With PET-OMAD-S+D3(BJ) (machine-learned potential), we obtain for Sb<sub>2</sub>S<sub>3</sub> (diantimony trisulfide) in R-3m a unit cell volume (hexagonal axes, 15 atoms) of 334.9 Å³. Calculations on C<sub>5</sub>Si<sub>4</sub>Ta in P3m1 with PET-OMat-S (machine-learned potential) yield a unit-cell volume (Z = 1) of 112.5 Å³. With DFT (PBEsol), we obtain for SSeSn<sub>2</sub> in R-3m a unit cell volume (hexagonal axes) of 299.8 Å³ and a number of formula units Z of 3. With r2SCAN meta-GGA, we obtain for Al<sub>2</sub>CuNi in P4/mmm a unit cell volume (Z = 1) of 49.05 Å³. Calculations on Ag<sub>4</sub>Ba<sub>2</sub>O<sub>3</sub> in R-3m with r2SCAN meta-GGA yield a volume of the conventional unit cell (hexagonal axes, 27 atoms) of 573.5 Å³. With r2SCAN meta-GGA, we obtain for HfN<sub>3</sub>ScZr in I4mm a unit cell volume (12 atoms) of 139.8 Å³. Calculations on Au8Sn in I4/mmm with PET-OMAD-S (machine-learned potential) yield a cell volume (18 atoms) of 316.0 Å³ and a volume per atom of 17.55 Å³. Calculations on MnPd<sub>7</sub> in P-6m2 with r2SCAN meta-GGA yield a unit cell volume of 120.1 Å³, a number of atoms in the cell of 8 and a volume per atom of 15.01 Å³.